According to r²SCAN+rVV10, monoclinic PbSiSe3 (C2/m, No. 12) has a calculated least direct gap of 1.93 eV and a calculated band gap with spin-orbit coupling of 1.59 eV.